Simulation summary

Within r2SCAN+SOC, SrAu2AgGe (space group Imm2) is found to have a volume of the unit cell (Z = 2) of 220.2 Å³.
Within r2SCAN, Ta4CN3 (space group P63/mmc) is found to have a volume of the unit cell of 348.5 Å³ and a number of atoms in the cell of 32.
Within PBEsol, Ti2N2O (space group Cmc21) is found to have a unit cell volume of 325.8 Å³ and a number of formula units Z of 4.
PbAl2TiO6 (space group P4/mmm) was studied in SevenNet-l3i5 (machine-learned potential), where its unit-cell volume (Z = 1) equals 101.1 Å³.
AgAl3 (space group P63/mmc) was studied in PET-MAD-S 1.6 (machine-learned potential), where its unit-cell volume equals 140.5 Å³ and its number of formula units Z equals 2.
ordered Ba0.5Sr0.5Mg2As2 (space group P-3m1) was studied in PBE, where its cell volume (10 atoms) equals 264.9 Å³ and its volume per atom equals 26.49 Å³.
CaPd3Sb (space group Imma) was studied in r2SCAN, where its unit cell volume (20 atoms) equals 396.0 Å³.
SrYAgSe3 (space group Cmcm) was studied in HSEsol, where its volume of the unit cell (Z = 4) equals 595.4 Å³.
Within LDA, HfSSe (space group C2/m) is found to have a unit cell volume (12 atoms) of 265.2 Å³.
Within r2SCAN+rVV10, L12 PdAu3 (space group Pm-3m) is found to have a unit-cell volume (4 atoms) of 66.16 Å³.
Within r2SCAN, AsNbSe4 (space group Cmmm) is found to have a cell volume of 296.2 Å³ and a number of atoms in the cell of 12.
ordered Ta0.5Nb0.5Zn (space group P4mm) was studied in optB88-vdW, where its unit cell volume (4 atoms) equals 67.66 Å³.